Calculated properties

Crystal  Symmetry  System  Method  Remark  Result
Se  P3121  +2.25% shear strain between [11-20] and [0001]  r²SCAN+D3(BJ)  -  lowest zone-center optical phonon frequency (negative if imaginary) 106.9 cm⁻¹
Sr<sub>2</sub>(Se<sub>2</sub>O<sub>5</sub>)(SeO<sub>3</sub>)  P-1, #2  -  DFT-r2SCAN  -  E_above_hull 3 meV atom⁻¹; cohesive energy 4.37 eV/atom; density ρ 4.06 g/cm^3
scheelite-type LiBiF<sub>4</sub>  -  conduction electrons  r²SCAN with spin–orbit coupling  The electrons are so heavy that they may hop rather than move in bands, which the calculation assumes  peak τ-scaled power factor σS²/τ at room temperature 15 ×10¹⁰ W/(m K² s); peak τ-scaled power factor σS²/τ at 600 K 16 ×10¹⁰ W/(m K² s); peak τ-scaled power factor σS²/τ at 900 K 15 ×10¹⁰ W/(m K² s)
YAuIn<sub>5</sub>  P4/mmm, #123  -  optB88-vdW  -  formation energy -0.28 eV/atom
C<sub>6</sub>H<sub>12</sub>N<sub>2</sub>O<sub>2</sub>S  P-1, #2  -  r²SCAN+rVV10  -  E_above_hull 117 meV atom⁻¹; cohesive energy 4.37 eV/atom; density ρ 1.54 g/cm^3
LiAgTaNbO<sub>6</sub>  R3, #146  -  DFT (LDA)  -  elastic stiffness constant C<sub>44</sub> 62.41 GPa; frequency of the highest optical mode at Γ in the computed cell 907.6 cm⁻¹; formation energy referenced to the R3 phases of LiAgTa<sub>2</sub>O<sub>6</sub> and LiAgNb<sub>2</sub>O<sub>6</sub> 0.613 meV atom⁻¹; Poisson's ratio (Hill) 0.311; polycrystalline longitudinal sound velocity 5.756 km s⁻¹; polycrystalline shear wave velocity 3.017 km s⁻¹
RaCeAs<sub>2</sub>  R-3m, #166  -  r²SCAN+rVV10  -  atomic volume 32.0 Å^3/atom
RbCuMn<sub>2</sub>Cl<sub>8</sub>  P-3, #147  -  r²SCAN+U+rVV10  -  number of electrons in occupied 3p states per Cl atom 5.6; barycentre of the filled part of the Cl 3p band referenced to the valence band edge E<sub>v</sub> -2.22 eV
Mn3Co4Zn  R-3m  -  DFT-PBEsol  -  lowest zone-center optical phonon frequency (negative if imaginary) 146.2 cm⁻¹
HfN on InGaAs<sub>2</sub>(110)  -  -  r²SCAN with HSE06 band edges  this method failed a lab check: a barrier's change between two contacts on one III–V crystal; this method failed a lab check: a barrier's change between two nitrides or other such compounds on Si or Ge  n-type Schottky barrier -0.0407 eV; p-type Schottky barrier 0.560 eV
Sc<sub>3</sub>HfC<sub>2</sub>  R-3m, #166  -  DFT-r2SCAN  -  atomic volume 17.2 Å^3/atom
Ca<sub>3</sub>Ni<sub>2</sub>Pd<sub>7</sub>  R-3m, #166  -  DFT-r2SCAN  -  formation energy -0.48 eV/atom
Sn<sub>4</sub>As<sub>3</sub>P  P4/mmm, #123  -  DFT-r2SCAN  metallic, and in good metals electrons carry most of the heat  B/G 1.67; longitudinal wave speed c<sub>L</sub> 4.50 km s⁻¹; transverse sound velocity 2.59 km s⁻¹; average sound velocity 2.88 km s⁻¹; T<sub>D</sub> 301 K; glass limit of κ<sub>lat</sub> 0.66 W m-1 K-1
cobalt monoboride  Cmcm, #63  -  DFT-r2SCAN  the magnetic order is undecided  magnetic moment 0.00 μB/atom
MgCoMn2B  P4/mmm  -  DFT-HSE06  -  calculated band-gap energy 0.00 eV
Ta<sub>2</sub>W<sub>4</sub>Ti  R-3m, #166  -  DFT-HSE06  -  lowest zone-center optical phonon frequency (negative if imaginary) 129.9 cm⁻¹